According to SevenNet-l3i5 (machine-learned potential), Al2MoNi3 in P4/mmm, no. 123 has a conventional cell volume (6 atoms) of 74.14 Å³.
At the r²SCAN level, C3Cr4N in Fmm2, no. 42 shows a conventional cell volume (Z = 4) of 258.9 Å³.
According to GAM, Al2As3In2N in P3m1, no. 156 has a conventional cell volume of 189.2 Å³ and a number of formula units Z of 1.
According to HSE06, N2PbSi in I-42d, no. 122 has a conventional cell volume of 215.6 Å³ and a number of formula units Z of 4.
At the MACE-MPA-0 (machine-learned potential) level, SeSnTi in P3m1, no. 156 shows a conventional cell volume (Z = 1) of 64.83 Å³.
According to r²SCAN+SOC, Al4PtSn in P4/mmm, no. 123 has a conventional cell volume (6 atoms) of 118.1 Å³.
According to r²SCAN, FeZr3 in Pnma, no. 62 has a conventional cell volume (Z = 4) of 323.2 Å³.
According to r²SCAN, MgMnCu2N in P4/mmm has a conventional cell volume (Z = 1) of 62.25 Å³.
According to B3LYP, CsCl-type cobalt monoaluminide has a conventional cell volume of 23.64 Å³ and a number of formula units Z of 1.
According to PBEsol, La7In in Fm-3m has a conventional cell volume (32 atoms) of 1020 Å³ and a volume per atom of 31.86 Å³.
According to r²SCAN, B14Ca6O42TcZr7 in P1, no. 1 has a conventional cell volume (70 atoms) of 781.9 Å³ and a volume per atom of 11.17 Å³.
According to PET-OMat-S (machine-learned potential), GeS2Sc3 in Immm, no. 71 has a conventional cell volume (12 atoms) of 227.0 Å³.
According to SevenNet-l3i5 (machine-learned potential), Mo6C5 in C2/m has a conventional cell volume of 248.2 Å³, a number of formula units Z of 2 and a volume per atom of 11.28 Å³.
At the r²SCAN level, Eu3Cu2Zn2P4 in P-3m1 shows a conventional cell volume of 214.5 Å³ and a number of formula units Z of 1.
According to r²SCAN, Al2Ga3P6Tl in P3m1, no. 156 has a conventional cell volume of 257.2 Å³ and a number of atoms in the cell of 12.
According to r²SCAN, BHMg2Ni6 in P4/mmm, no. 123 has a conventional cell volume of 103.5 Å³ and a number of formula units Z of 1.
According to SevenNet-0 (machine-learned potential), LaTiO3 (lanthanum titanium trioxide) in I4/mcm, no. 140 has a conventional cell volume of 248.9 Å³ and a number of atoms in the cell of 20.
According to PBEsol, SeTe3Zr4 in C2, no. 5 has a conventional cell volume of 359.5 Å³ and a number of formula units Z of 2.
At the HSE06 level, AuBiO2 in C2/c, no. 15 shows a conventional cell volume (Z = 4) of 326.6 Å³.
At the PBEsol level, IrLaPtSi2 in P4/nmm, no. 129 shows a conventional cell volume (Z = 2) of 175.0 Å³ and a volume per atom of 17.50 Å³.
At the LAK level, Sn2BiTaO6 in R-3 shows a conventional cell volume (hexagonal axes) of 465.2 Å³ and a number of atoms in the cell of 30.
At the PET-OMat-S (machine-learned potential) level, Cu3Co2Ni in P-3m1 shows a conventional cell volume (Z = 1) of 68.01 Å³.
At the LDA level, ordered Sn0.25Si0.25Ge0.5SSe in C2/m, no. 12 shows a conventional cell volume (24 atoms) of 503.2 Å³.
According to r²SCAN, Mg3O5Sr2 in Immm, no. 71 has a conventional cell volume (20 atoms) of 250.8 Å³.